1. FeCo4Ir (P4/mmm): r2SCAN interband imaginary permittivity ε″ at 0.5 eV 77, interband imaginary permittivity ε″ at 0.75 eV 57, interband imaginary permittivity ε″ at 1 eV 40, interband imaginary permittivity ε″ at 1.25 eV 27, interband imaginary permittivity ε″ at 1.5 eV 21, interband imaginary permittivity ε″ at 2 eV 15
2. ScPt2Si2 (C2/m): r2SCAN average imaginary part of the interband relative permittivity (800–2500 nm) 27
3. Sc3Pt3Al8 (C2/m): r2SCAN ρλ product along the least favorable axis 32.2 ×10⁻¹⁶ Ω m²
4. BaCuGe2 (R-3m): BLYP electronic density of states near the Fermi level (within about 0.2 eV) 0.421 states/eV per atom, avg. Fermi velocity vF 6.046 10⁵ m/s
5. CsBe2(BO3)F2 (R32): r2SCAN largest electro-optic tensor element rij 0.43 pm/V, max. electro-optic FOM (n³r) 1.48 pm/V, largest electro-optic n³r normalised to the permittivity along the field 0.30 pm/V
6. ordered MgTe0.75Se0.25 (P-4m2): Boltzmann equation in r2SCAN+rVV10 Wigner coherence term as a fraction of the total lattice thermal conductivity at 300 K (r2SCAN, Boltzmann transport) 1.00 %, lattice thermal conductivity anisotropy ratio κ_max/κ_min at 300 K (BTE, r2SCAN) 1.24, worst-direction phonon thermal conductivity kph at 300 K (Boltzmann transport, r2SCAN) 8.70 W/(m K), mean relative phonon linewidth at 300 K (BTE, r2SCAN) 0.80 %, κl,avg (300 K, phonon BTE, r2SCAN) 10.09 W/(m K)
7. Sr2MgPt7P3 (I-4m2): r2SCAN bulk modulus 149 GPa
8. Sc2Mg2Fe (I4/mmm): r2SCAN unscreened plasma frequency 3.86 eV, RMS Fermi velocity 4.48 ×10⁵ m/s, ρλ 17.3 ×10⁻¹⁶ Ω m², minimum plasma frequency 1.19 eV, highest plasma frequency ωp in any direction 4.66 eV, product of bulk resistivity and mean free path (ρ0λ) along the optimal axis 12.3 ×10⁻¹⁶ Ω m²
9. cubic TiN(100) deposited on rhombohedral SnSb2Te4(0001): r2SCAN+rVV10 (remark: this method failed a lab check: work of separation) interfacial work of separation 0.589 J m-2
10. ScCuIn (P-6m2): r2SCAN shortest Cu–In bond length 2.59 angstrom, shortest Sc–In bond length 3.06 angstrom
11. CaGa2Sb2 (R-3m): r2SCAN+rVV10 occupied Sb 5p band center relative to the Fermi level -3.21 eV
12. Ti3Te4 (C2/m), (40-1) surface, ending in half a plane of TiTe2 over Ti: r2SCAN+rVV10 μ_loc (topmost Ti atoms) 1.21 μ_B
13. Rh2NiCuAl4 (Amm2), at 5 GPa: SevenNet-l3i5 (machine-learned potential) volume per atom 12.8 Å³ per atom
14. orthorhombic PtGe2(101) deposited on cubic CoSi2(111): r2SCAN+rVV10 interfacial work of separation 2.46 J m-2, d_min (film–substrate) 2.37 angstrom
15. ordered Mg0.5Cd0.5S (I-42d): r2SCAN E_f -1.23 eV per atom
16. NiAs-type NiTe (P63/mmc): r2SCAN magnitude of the Ni spin magnetic moment with spin-orbit coupling 0.43 μ_B